We ran r2SCAN on CaAlGe (P6_3/mmc, #194) and found that its energy above hull (E_hull) is 17 meV/atom, its E_coh is 3.73 eV per atom, its total DOS at the Fermi energy is 0.20 per eV per atom, its band value of the electronic specific heat coefficient is 1.41 mJ/(mol K²) and its density is 3.44 g/cm^3.

We ran r2SCAN on Ta2NiGe (P-1) and found that its energy above hull (E_hull) is 65 meV/atom, its E_coh is 6.46 eV per atom, its total DOS at the Fermi energy is 0.67 per eV per atom, its band value of the electronic specific heat coefficient is 6.32 mJ/(mol K²), its density is 13.51 g/cm^3 and its heat of formation with spin-orbit effects included is -0.349 eV per atom.